| Crystal | Space group | Functional | Unit cell volume [Å³] | Number of atoms in the cell |
|---|---|---|---|---|
| Ru₆Zn₅Sn | Cmmm | PET-OMat-S (machine-learned potential) | 345.2 | 24 |